{"formula": "In6TeSe2S12", "sg": "I4/m", "xc": "HSE06", "cell volume V (42 atoms) [Å³]": 1086, "volume per atom [Å³]": 25.86}
{"formula": "SnTe2", "sg": "P-3m1", "xc": "rev-vdW-DF2", "conventional cell volume [Å³]": 93.94, "number of atoms in the cell": 3}
{"formula": "Cu7In", "sg": "Fm-3m", "xc": "r2SCAN+SOC", "volume of the conventional unit cell (Z = 4) [Å³]": 406.0}
{"formula": "Sr2MgBi2", "sg": "Cmc21", "xc": "PET-MAD-S 1.6 (machine-learned potential)", "volume of the conventional unit cell (20 atoms) [Å³]": 723.0, "volume per atom [Å³]": 36.15}
{"formula": "Ti5Ru6Al", "sg": "Immm, no. 71", "xc": "PET-OMat-S (machine-learned potential)", "volume of the conventional unit cell (Z = 2) [Å³]": 346.6}
{"formula": "CsKSbF6", "sg": "P3m1", "xc": "r²SCAN", "cell volume (Z = 1) [Å³]": 158.9}
{"formula": "Rh4CuAl5", "sg": "P4/mmm, no. 123", "xc": "PET-OMat-S (machine-learned potential)", "conventional cell volume [Å³]": 134.9, "number of atoms in the cell": 10}
{"formula": "W2Re3Co3B4", "sg": "Pm", "xc": "r²SCAN", "cell volume V [Å³]": 125.5, "number of atoms in the cell": 12, "volume per atom [Å³]": 10.46}